Simulation summary

CaLaCo4As4 [P4/mmm] / vdW-DF-cx / volume 17 Å³ per atom
(001) stannite-type CFTSe surface, half a plane of Cu termination above 2 Se / r2SCAN meta-GGA / outer atoms move out from slab middle (Cu) -1.27 Å
SrCmIO$_6$ [P$\bar{3}$1c, No. 163] / r2SCAN meta-GGA / quadrupole coupling size (I) 13.9 MHz / highest NQR line (I) 4.17 MHz / field gradient Vzz (O) 13.9 ×10²¹ V/m² / field gradient's asymmetry (O) 0.11 / quadrupole coupling size (O) 8.59 MHz / highest NQR line (O) 2.57 MHz
LaCeO2I2 [P4mm] / r2SCAN+rVV10 / theoretical band gap 0.7 eV
CrNa$_5$Cl$_8$ [Cmmm, No. 65] / r2SCAN+U+rVV10 / mean Bader basin volume (Na) 9.0 Å³ / mean Bader basin volume (Cr) 9.2 Å³ / mean Bader basin volume (Cl) 33.5 Å³
AlGa$_2$Ge$_3$As$_3$O$_{18}$ [P321, No. 150] / r2SCAN+rVV10 / volume 9 Å³ per atom
MgHg3ZnTe5 [R3m], -1.2% uniaxial strain along [11-20] / r2SCAN meta-GGA / lowest optical phonon at the zone centre (negative if imaginary) 16.39 cm⁻¹
SnGe$_5$C$_2$ [Cm, No. 8], Al incorporated on the C sublattice (next to 2 Ge and 2 Sn), sublattice concentration 1/8 / HSE06 hybrid DFT (remark: doubtful: it includes the strain energy of another functional's geometry) / substitution energy 0.2 eV
Al$_2$PtCo [P2$_1$, No. 4], under uniaxial strain of +0.75% in the [100] direction / DFT (PBEsol) / density of states within about 0.2 eV of the Fermi level 0.655 states/eV per atom / spin polarisation near the Fermi level -18.96 % / largest spin moment on one atom 0.581 μB / energy relative to the unstrained cell 0.447 meV/atom / uniaxial stress, positive in tension 1.497 GPa
InSbO$_4$ (indium antimonate) [I4$_1$md, No. 109] / r2SCAN meta-GGA / elastic constant (C11) 386 GPa / elastic constant (C12) 3.1 GPa / elastic constant (C13) 136 GPa / elastic constant (C33) 393 GPa / elastic constant (C44) 83.9 GPa / elastic constant (C66) 18.1 GPa
Sn$_3$InAu$_4$Ba$_2$ [P$\bar{4}$m2, No. 115] / r2SCAN meta-GGA / absorption of a small sphere in water (400 to 700 nm) 21 μm²/μm³ / absorption of a small sphere in water (700 to 1350 nm) 6.6 μm²/μm³
AuRbSe [Cmcm, No. 63], H interstitial / r2SCAN+rVV10 with HSE06 band edges / unpaired electrons (charge +1) 0.00 / unpaired electrons (charge 0) 1 / unpaired electrons (charge -1) 0.00
GaAlHgAgO$_4$ [P3m1, No. 156], superlattice period 1 + 1 / rMGGAC / density of states within about 0.4 eV of the Fermi level 0.273 states/eV per atom
GaK$_2$F$_5$ [C2/m, No. 12] / r2SCAN meta-GGA / energy above hull 0.0 meV/atom / cohesive energy 4.18 eV/atom / density 3.47 g/cm³
C$_{34}$H$_{44}$ [P$\bar{1}$, No. 2], external pressure of 0.5 GPa / rVV10 (remark: doubtful: the cell isn't fully relaxed) / hole mass (harmonic mean over directions) 6.649 m_e
Au$_3$Sc$_2$ [I4/mmm, No. 139] / r2SCAN meta-GGA / shear modulus 43.7 GPa / Young's modulus 117 GPa / Poisson ratio 0.34 / density 12 g/cm³ / hydrostatic bulk modulus 122 GPa / universal anisotropy index 1.1
Tl4MgBr6 [P4/mnc] / r2SCAN+rVV10 / nearest neighbours (Mg–Br) 2.62 Å / nearest neighbours (Tl–Br) 3.23 Å
RuTaBaAs$_2$ [I$\bar{4}$m2, No. 119] / r2SCAN meta-GGA / electrons per atom (filled shells, As 4s) 1.6 / band centre from the Fermi level (filled shells, As 4s) -11.74 eV / electrons per atom (filled shells, As 4p) 4.0 / band centre from the Fermi level (filled shells, As 4p) -3.88 eV
RbErO$_2$(10$\bar{1}$4) (R$\bar{3}$m) covered by Bi$_2$Ir$_2$O$_7$(110) (Fd$\bar{3}$m) / r2SCAN+rVV10 (remark: this method failed a lab check: work of separation) / work of separation 1.26 J/m²
Hg(OH)F [P212121] / r2SCAN meta-GGA / refractive indices for light polarised (along a) 1.807 / refractive indices for light polarised (along b) 1.781 / refractive indices for light polarised (along c) 1.960
Nb$_4$TaB$_6$ [Cmmm, No. 65] / r2SCAN meta-GGA / bulk modulus 284 GPa
SnBe$_2$GeAs$_4$ [I$\bar{4}$, No. 82] / HSE06 + spin-orbit coupling / undoped Seebeck coefficient (a, 600 K) -110 μV/K / undoped Seebeck coefficient (a, 900 K) -72 μV/K / undoped Seebeck coefficient (c, 600 K) 433 μV/K / undoped Seebeck coefficient (c, 900 K) 294 μV/K
V4InC2S [P-6m2] / r2SCAN meta-GGA / net magnetic moment 0.0 μB per atom
(NH$_3$OH)C$_3$H$_2$O$_2$N$_9$ [P1, No. 1] / r2SCAN+rVV10 / hole mass (at 20° from [11−1]) 1.3 m_e / hole mass (at 13° from a) 2.2 m_e / hole mass (at 16° from [1−1−1]) 6.0 m_e
AuPt$_5$ [P4/mmm, No. 123] / r2SCAN meta-GGA / interband ε2 (0.5 eV) 150 / interband ε2 (0.75 eV) 77 / interband ε2 (1 eV) 50 / interband ε2 (1.25 eV) 39 / interband ε2 (1.5 eV) 29 / interband ε2 (2 eV) 20
SnCd$_3$Se$_4$ [I$\bar{4}$2m, No. 121], under uniaxial strain of -2% in the [100] direction / DFT (PBEsol) / theoretical band gap 0.8 eV
TlCdInBr6 [P312] / DFT (PBEsol) / mean electron effective mass 0.84 electron masses
NaCl-type barium polonide / r2SCAN+rVV10 / mean electron effective mass 0.37 electron masses
Hf3CoSi3 [C2/m] / r2SCAN meta-GGA / states at the Fermi level 0.35 per eV per atom
ZrKCsS$_3$ [C2/c, No. 15], Ba incorporated on the K sublattice / r2SCAN+rVV10 with HSE06 band edges (remark: further charges may be stable) / emission width at 300 K (hole capture at charge 0) 0.41 eV
In5Ga2Sn4 [C2/m] / r2SCAN meta-GGA / mean Bader basin volume (In) 26.4 Å³ / mean Bader basin volume (Ga) 20.5 Å³ / mean Bader basin volume (Sn) 27.5 Å³
Ni$_5$Mn [Cmmm, No. 65] / r2SCAN meta-GGA / volume 11 Å³ per atom